First-principles data

r2SCAN+rVV10 run on K2Ge3Te5 (C2/m, no. 12) finished: electron effective mass mn* (density of states) = 0.62 m_0, electron effective density of states (Nc) at 300 K = 1.2e+19 cm^-3, energy offset of the second conduction band from the first = 1.03 eV, hole effective mass = 0.69 m_0, valence band DOS mass = 2.2 m_0, effective density of states in the valence band at 300 K = 8.4e+19 cm^-3
r2SCAN+rVV10 run on RbLuMnS3 (rubidium lutetium manganese sulfide) (Cmcm, no. 63) finished: electron effective mass mn* (density of states) = 4.5 m_0, electron effective density of states (Nc) at 300 K = 2.4e+20 cm^-3, ΔE to next CB (same spin) = 0.04 eV, hole effective mass = 3.9 m_0, valence band DOS mass = 7.2 m_0, effective density of states in the valence band at 300 K = 4.8e+20 cm^-3
r2SCAN meta-GGA run on AuGaS2 (gold gallium sulfide) (I-42d, no. 122) finished: electron effective mass mn* (density of states) = 0.091 m_0, electron effective density of states (Nc) at 300 K = 6.9e+17 cm^-3, energy offset of the second conduction band from the first = 2.29 eV, hole effective mass = 0.59 m_0, valence band DOS mass = 0.78 m_0, effective density of states in the valence band at 300 K = 1.7e+19 cm^-3
r2SCAN+rVV10 run on C13H9Cl2N5 (P-1, no. 2) finished: electron effective mass mn* (density of states) = 6.0 m_0, electron effective density of states (Nc) at 300 K = 3.7e+20 cm^-3, energy offset of the second conduction band from the first = 0.03 eV, hole effective mass = 7.5 m_0, valence band DOS mass = 6.0 m_0, effective density of states in the valence band at 300 K = 3.7e+20 cm^-3
r2SCAN meta-GGA run on K3TaO4 (potassium tantalum oxide) (Fmm2, no. 42) finished: electron effective mass mn* (density of states) = 0.60 m_0, electron effective density of states (Nc) at 300 K = 1.2e+19 cm^-3, energy offset of the second conduction band from the first = 1.82 eV, hole effective mass = 8.3 m_0, valence band DOS mass = 9.1 m_0, effective density of states in the valence band at 300 K = 6.9e+20 cm^-3
r2SCAN+U run on NaMnSi2O6 (C2/c) finished: electron effective mass mn* (density of states) = 1.6 m_0, electron effective density of states (Nc) at 300 K = 5.2e+19 cm^-3, ΔE to next CB (same spin) = 0.00 eV, energy separation to the opposite-spin conduction band minimum = 2.23 eV, hole effective mass = 6.0 m_0, valence band DOS mass = 5.7 m_0
r2SCAN meta-GGA run on Ba3CaO4 (Amm2) finished: electron effective mass mn* (density of states) = 0.82 m_0, electron effective density of states (Nc) at 300 K = 1.9e+19 cm^-3, energy offset of the second conduction band from the first = 0.18 eV, hole effective mass = 1.0 m_0, valence band DOS mass = 2.4 m_0, effective density of states in the valence band at 300 K = 9.5e+19 cm^-3
r2SCAN+rVV10 run on Rb2GdScS4 (rubidium gadolinium scandium sulfide) (P-3m1, no. 164) finished: electron effective mass mn* (density of states) = 1.8 m_0, electron effective density of states (Nc) at 300 K = 5.9e+19 cm^-3, ΔE to next CB (same spin) = 0.01 eV, hole effective mass = 1.1 m_0, valence band DOS mass = 3.3 m_0, effective density of states in the valence band at 300 K = 1.5e+20 cm^-3
r2SCAN meta-GGA run on PbIn2O5 (lead indium oxide) (Cmcm, no. 63) finished: electron effective mass mn* (density of states) = 0.19 m_0, electron effective density of states (Nc) at 300 K = 2.1e+18 cm^-3, energy offset of the second conduction band from the first = 1.92 eV, hole effective mass = 1.1 m_0, valence band DOS mass = 4.9 m_0, effective density of states in the valence band at 300 K = 2.7e+20 cm^-3
r2SCAN+rVV10 run on OsC3O3I2 (C2/m, no. 12) finished: electron effective mass mn* (density of states) = 5.1 m_0, electron effective density of states (Nc) at 300 K = 2.9e+20 cm^-3, energy offset of the second conduction band from the first = 0.32 eV, hole effective mass = 6.5 m_0, valence band DOS mass = 9.7 m_0, effective density of states in the valence band at 300 K = 7.6e+20 cm^-3
r2SCAN+rVV10 run on ordered TlTe0.5S1.5 (Pnma, no. 62) finished: electron effective mass mn* (density of states) = 1.5 m_0, electron effective density of states (Nc) at 300 K = 4.8e+19 cm^-3, energy offset of the second conduction band from the first = 0.06 eV, hole effective mass = 0.73 m_0, valence band DOS mass = 0.90 m_0, effective density of states in the valence band at 300 K = 2.1e+19 cm^-3
r2SCAN+rVV10 run on AgCuCl6 (P-1) finished: electron effective mass mn* (density of states) = 9.1 m_0, electron effective density of states (Nc) at 300 K = 6.9e+20 cm^-3, ΔE to next CB (same spin) = 0.40 eV, hole effective mass = 3.1 m_0, valence band DOS mass = 7.9 m_0, effective density of states in the valence band at 300 K = 5.6e+20 cm^-3
r2SCAN meta-GGA run on NaScV2O7 (C2) finished: electron effective mass mn* (density of states) = 5.1 m_0, electron effective density of states (Nc) at 300 K = 2.9e+20 cm^-3, energy offset of the second conduction band from the first = 0.04 eV, hole effective mass = 9.4 m_0, valence band DOS mass = 16 m_0, effective density of states in the valence band at 300 K = 1.5e+21 cm^-3
r2SCAN meta-GGA run on Li4CuNBr2 (Immm, no. 71) finished: electron effective mass mn* (density of states) = 0.54 m_0, electron effective density of states (Nc) at 300 K = 1e+19 cm^-3, energy offset of the second conduction band from the first = 1.49 eV, hole effective mass = 1.2 m_0, valence band DOS mass = 8.5 m_0, effective density of states in the valence band at 300 K = 6.2e+20 cm^-3
r2SCAN+rVV10 run on Tl2ZrBr5F (I4mm, no. 107) finished: electron effective mass mn* (density of states) = 1.8 m_0, electron effective density of states (Nc) at 300 K = 6e+19 cm^-3, energy offset of the second conduction band from the first = 0.61 eV, hole effective mass = 1.0 m_0, valence band DOS mass = 3.0 m_0, effective density of states in the valence band at 300 K = 1.3e+20 cm^-3
r2SCAN meta-GGA run on zircon-type scandium orthophosphate finished: electron effective mass mn* (density of states) = 18 m_0, electron effective density of states (Nc) at 300 K = 1.8e+21 cm^-3, energy offset of the second conduction band from the first = 0.00 eV, hole effective mass = 2.6 m_0, valence band DOS mass = 3.7 m_0, effective density of states in the valence band at 300 K = 1.8e+20 cm^-3
r2SCAN meta-GGA run on silver orthoarsenate (C2/c, no. 15) finished: electron effective mass mn* (density of states) = 0.56 m_0, electron effective density of states (Nc) at 300 K = 1.1e+19 cm^-3, energy offset of the second conduction band from the first = 2.19 eV, hole effective mass = 2.0 m_0, valence band DOS mass = 3.1 m_0, effective density of states in the valence band at 300 K = 1.4e+20 cm^-3
r2SCAN+rVV10 run on C6H6BrCdNO3 (P-1) finished: electron effective mass mn* (density of states) = 5.8 m_0, electron effective density of states (Nc) at 300 K = 3.5e+20 cm^-3, energy offset of the second conduction band from the first = 0.24 eV, hole effective mass = 5.3 m_0, valence band DOS mass = 7.2 m_0, effective density of states in the valence band at 300 K = 4.8e+20 cm^-3